* La₄TiCr₂O₁₂ in R3̄: PBE+U conventional cell volume (hexagonal axes, Z = 3) 701.1 Å³, volume per atom 12.30 Å³